Computed values

Formula, Space group, Case, Theory, Remark, Total magnetic moment per atom [Bohr magnetons per atom]
Sc3SbO7, #20, -, r2SCAN, -, 0.00
Y4In3Te9, R-3m, -, vdW-DF3-opt2, -, 0.00
Fe3Pt12Al, #123, -, PBEsol, -, 0.29
HfZrV2Se2Te6, #6, -, r2SCAN+rVV10, -, 0.25
Ti3Pd2PtIn3, P-62m, +3.6% uniaxial strain along [0001], HISS, -, 0.41
TlFeCl6, #148, collinear up-up-down state, LDA+U, -, 0.21
Mn2PtAl, #119, -, r2SCAN, -, 0.00
In3GeO6, #36, -, r2SCAN, -, 0.00
Ca3SnSe4, #65, -, r2SCAN, -, 0.00
Mn7Pb, #225, -, r2SCAN, -, 3.51
Y2Cr4Si3C3, #15, -, r2SCAN, -, 0.00
Tl2InPuS4, #10, -, r2SCAN+rVV10, -, 0.00
Co2InBr8, #12, -, r2SCAN+U+rVV10, -, 0.00
Sr2CaRuO6, #225, -, r2SCAN, -, 0.20
Bi7OsSb24S48, #1, -, r2SCAN+rVV10, the magnetic order is undecided, 0.01
Mo6Ga2Ge7, #148, -, r2SCAN, -, 0.00
YZr4O9, #1, -, r2SCAN, -, 0.07
C4H8CoO7, P-1, -, r2SCAN+U+rVV10, -, 0.15
V3Fe2Al2, R-3m, -, r2SCAN, -, 0.00
LaCu2O4, #15, -, r2SCAN, the magnetic order is undecided, 0.00
Mn3Fe3Pt2Ni2, #99, -, HSE06, -, 2.29
ZrRu2O5, #31, -, r2SCAN, -, 0.05
Rb2HgPuCl6, #2, -, r2SCAN+rVV10, -, 0.40
ordered ZnTe0.5Se0.5, #115, -, r2SCAN, -, 0.00
KNpO2(CO3), #194, -, r2SCAN, -, 0.00
Cs2PtNpO6, #139, -, r2SCAN, -, 0.00
BaCo2(PO4)2, #148, -, r2SCAN+U, -, 0.46
LaCeSe2F2, #99, -, r2SCAN, -, 0.17
CoO2, C2/m, -, r2SCAN+U+rVV10, -, 0.00
EuOH, #166, -1.5% biaxial strain parallel to (0001), r2SCAN, -, 2.00
Np2Ni2In, #127, -, r2SCAN, not the ground state, 1.48
Zr3Ti3CN2, #157, (1+1) SL, r2SCAN, doubtful, 0.20